Calculated properties

GeSb4Se7 [#164] | HSE06 with spin-orbit coupling | SOC-induced band gap narrowing (HSE06) 0.15 eV | HSE06 band gap without SOC 0.15 eV